Simulation summary

When C10H18CuN6S2 (P-1) is calculated with r²SCAN+rVV10, the electrons per atom (filled shells, H 1s) is 0.6, the band centre from the valence band top (filled shells, H 1s) is -6.26 eV, the electrons per atom (filled shells, S 3p) is 4.5 and the band centre from the valence band top (filled shells, S 3p) is -2.80 eV.